Simulation summary

boron nitride (#194) was studied in r2SCAN meta-GGA, where its volume of the conventional unit cell (Z = 2) equals 37.28 Å³.

Within GGA-PBE, m-hafnium oxide is found to have a conventional cell volume (12 atoms) of 141.8 Å³ and a volume per atom of 11.81 Å³.